Computed values

When Ti$_6$CN$_2$ [P4$_2$/mnm] is calculated with r2SCAN, the colour CIELAB (L*) is 74, the colour CIELAB (a*) is -1, the colour CIELAB (b*) is 1 and the colour CIELAB (C*) is 1. When LaMgNiZn$_2$ [Imm2] is calculated with r2SCAN, the colour CIELAB (L*) is 83, the colour CIELAB (a*) is -2, the colour CIELAB (b*) is 0.00 and the colour CIELAB (C*) is 2.